Simulation summary

GGA-PBE gives rhombohedral SnAl2SrO6 (R32) a unit-cell volume (hexagonal axes) of 323.1 Å³ and a number of formula units Z of 3. r²SCAN predicts that orthorhombic Cu3SrO4 (Cmmm) has a unit-cell volume of 212.5 Å³, a number of formula units Z of 2 and a volume per atom of 13.28 Å³. PET-OMat-S (machine-learned potential) predicts that RuRh (I41/amd) has a unit-cell volume (8 atoms) of 111.2 Å³. rev-vdW-DF2 gives GeBiSbSe4 (R3m) a unit-cell volume (hexagonal axes) of 558.1 Å³ and a number of atoms in the cell of 21. SevenNet-l3i5+D3(BJ) (machine-learned potential) predicts that triclinic SICl (P1) has a unit-cell volume (Z = 2) of 200.2 Å³. PET-MAD-S 1.6 (machine-learned potential) predicts that cubic IrSbTe (P213) has a unit-cell volume of 270.2 Å³ and a number of atoms in the cell of 12. SevenNet-0 (machine-learned potential) gives hexagonal LaN (P63/mmc) a unit-cell volume (Z = 2) of 84.25 Å³. GGA-PBEsol predicts that zinc-blende SnGe has a unit-cell volume (8 atoms) of 228.5 Å³. r²SCAN+rVV10 gives monoclinic TiHfO4 (C2/m) a unit-cell volume (24 atoms) of 304.6 Å³ and a volume per atom of 12.69 Å³. r²SCAN predicts that monoclinic Zr3HfO8 (Pm) has a unit-cell volume (12 atoms) of 120.8 Å³. r²SCAN predicts that orthorhombic GaPt (Pnma) has a unit-cell volume (Z = 4) of 134.2 Å³ and a volume per atom of 16.78 Å³. BEEF-vdW predicts that monoclinic Ag2CuO (C2/m) has a unit-cell volume of 235.8 Å³, a number of atoms in the cell of 16 and a volume per atom of 14.74 Å³.